Computed values

Ga3As2Sb (I-4m2) by PET-MAD-S 1.6 (machine-learned potential) → unit-cell volume (12 atoms) 297.2 Å³, volume per atom 24.77 Å³
BPO4 (I-43d) by r2SCAN → unit-cell volume (72 atoms) 795.6 Å³
SrCdSn2 (Amm2) by PET-MAD-S 1.6 (machine-learned potential) → unit cell volume 246.3 Å³, number of atoms in the cell 8
LiPrOSe (P4/nmm) by PBE → unit cell volume 151.3 Å³, number of atoms in the cell 8, volume per atom 18.91 Å³
hcp Mo by r2SCAN → unit cell volume (2 atoms) 32.06 Å³
RbICl2 (P63/mmc) by r²SCAN+SOC → cell volume V (8 atoms) 376.5 Å³
ScGa3S6 (R-3) by r2SCAN → unit cell volume (hexagonal axes, 30 atoms) 583.2 Å³
Rb2MnBr6 (P-3m1) by r²SCAN+U → unit cell volume 295.3 Å³, number of formula units Z 1, volume per atom 32.81 Å³
CdZnS2 (P3m1) by PBEsol → unit-cell volume (4 atoms) 87.38 Å³
B1 AgBr by MACE-MPA-0 (machine-learned potential) → cell volume V (Z = 4) 200.4 Å³
Ba3ScHfZrO8F (P4mm) by HSE06 → unit cell volume 219.6 Å³, number of atoms in the cell 15
LaBeH5 (Imm2) by r2SCAN → unit cell volume (14 atoms) 120.3 Å³
HfCuZn2 (F-43m) by r2SCAN → unit-cell volume (Z = 4) 238.6 Å³
ZnAlBO4 (I-4) by PET-OMAD-S (machine-learned potential) → unit cell volume 142.0 Å³, number of atoms in the cell 14, volume per atom 10.14 Å³
Ba2As2O7 (Pnma) by r2SCAN → unit cell volume 789.4 Å³, number of atoms in the cell 44, volume per atom 17.94 Å³
Al5InN6 (P31m) by PET-OMAD-S (machine-learned potential) → unit-cell volume 134.3 Å³, number of formula units Z 1
Lu3ScV4O16 (P-4m2) by r2SCAN → unit cell volume 299.8 Å³, number of atoms in the cell 24
AuGe2Si21O48 (C2) by PBE0 → cell volume V (Z = 2) 1937 Å³
CrOBrCl3 (P1) by r²SCAN+rVV10 → unit-cell volume (Z = 2) 254.9 Å³
Al7As4Sb3 (R3m) by MACE-MPA-0+D3(BJ) (machine-learned potential) → cell volume V (hexagonal axes) 1053 Å³, number of formula units Z 3, volume per atom 25.08 Å³
SrCuRhSb2 (P4/nmm) by WC → unit cell volume 222.8 Å³, number of formula units Z 2
PdGe13Si17P (P1) by r2SCAN → volume of the unit cell 672.0 Å³, number of atoms in the cell 32
Mg4In7Sn (P-1) by r2SCAN → cell volume 288.7 Å³, number of formula units Z 1
K3Mn2P2F (P4/nmm) by r2SCAN → unit cell volume 355.0 Å³, number of formula units Z 2, volume per atom 22.19 Å³